DFT results

Formula	Symmetry	Case	Theory	Result
Pd2Pb5Te2	R-3m	-	r2SCAN, for the best-conducting or the mean polarisation	energy of the lowest plasmon for the best-conducting or the mean polarisation 13.39 eV
Ga$_{5}$Ni$_{3}$La$_{2}$	Ibam	-	r²SCAN	states at the Fermi level 0.47 per eV per atom
MgAl4S7	Pmn21	-	r²SCAN	energy above hull 83 meV/atom; cohesive energy 4.32 eV/atom; density 2.07 g/cm³
Sr3P6O6N8	P-3	Si on N's site, site 6g at 0.03 0.33 0.39	HSE	transition level above valence band (+3/+2) 0.54 eV; transition level below conduction band (+3/+2) 5.47 eV; transition level above valence band (+2/+1) 0.94 eV; transition level below conduction band (+2/+1) 5.07 eV; transition level above valence band (+1/0) 2.75 eV; transition level below conduction band (+1/0) 3.26 eV
rock-salt ScSe	-	-	r2SCAN with the coupling to phonons	Sommerfeld coefficient γ in r2SCAN 6.94 mJ/(mol K²)
ZnCePN	R$\bar{3}$m	-	r2SCAN with spin–orbit coupling	r2SCAN gap with the coupling 0.59 eV
RhRuCsP$_{2}$	I$\bar{4}$m2	-	r²SCAN	volume 22.6 Å³/atom
GaAgGeS$_{4}$	I$\bar{4}$	germanium on the gallium site, in the growth regime where the defect forms most readily	r2SCAN with HSE06 band edges	formation energy with Fermi level in mid gap 0.34 eV